Computed values

Al2Si2O7 (C2/c), F_O, 8f site at (0.21, 0.42, 0.11), most favorable growth conditions for the defect; r2SCAN with HSE06 band edges; defect formation energy at mid-gap: 0.69 eV
Ag2SnSe2S (Cmc21), N on Se's site, in the growth that favours it most; r2SCAN+rVV10 with HSE06 band edges (remark: further charges may be stable); defect formation energy at mid-gap: 3.68 eV
MgHg3S4 (P-43m), Ce on Hg's site, in the growth that favours it most; r2SCAN+rVV10 with HSE06 band edges (remark: further charges may be stable); defect formation energy at mid-gap: 0.90 eV
ScBa2SbO6 (Fm-3m), Sc_Sb, at the defect's most favorable μ limit; r2SCAN with HSE06 band edges; defect formation energy at mid-gap: -1.50 eV
LiCaYBr6 (P-31c), Cr on Li's site, in the growth that favours it most; r2SCAN+rVV10 with HSE06 band edges; defect formation energy at mid-gap: 0.42 eV
NbAg3Se2S2 (Cmm2), N_S, at the defect's most favorable μ limit; r2SCAN+rVV10 with HSE06 band edges (remark: further charges may be stable); defect formation energy at mid-gap: 2.82 eV
Ga3AlSb4 (P-43m), Pr on Ga's site, in the growth that favours it most; r2SCAN+rVV10 with HSE06 band edges; defect formation energy at mid-gap: 2.56 eV
Ca4Ta2O9 (P21/c), N on O's site, site 4e at 0.48 0.21 0.22, in the growth that favours it most; r2SCAN with HSE06 band edges (remark: further charges may be stable); defect formation energy at mid-gap: 1.47 eV